Calculated properties

[r²SCAN] (10-10) Ba6Y2Ti4O17 surface (P6_3/mmc), terminated by Ba2O4 (out of Ba4Ti4O6) over 2 O, Ba2Ti4O2 (out of Ba4Ti4O6) and 8 O: surface formation energy = 1.49 J/m2
[r²SCAN] Fe3Al (Fm-3m), (210) surface: surface formation energy = 2.20 J/m2
[r2SCAN+SOC] Mg3Au2Zn2 (Cmmm), (110) surface, 11.9 Å film (remark: doubtful: it includes the strain energy of another functional's geometry): surface formation energy = 1.13 J/m2
[r²SCAN] (01-12) Au2Cd3In surface (P3m1) (remark: perhaps lowered by a distortion): surface formation energy = 0.52 J/m2
[r²SCAN] NiPt2 (I4/mmm), (101) surface, ending in half a plane of Ni over Pt: surface formation energy = 2.08 J/m2
[r²SCAN] (111) C15b CaMgNi4 surface: surface formation energy = 1.51 J/m2
[r²SCAN] (102) Cu2InBSe4 surface (I-4): surface formation energy = 0.38 J/m2
[r²SCAN] CaAl12O19 (P63mc), (10-10) surface, ending in Ca (out of CaAl6O2) over O, half a plane of O, Al6O2 (out of CaAl6O2) and 2 O: surface formation energy = 1.88 J/m2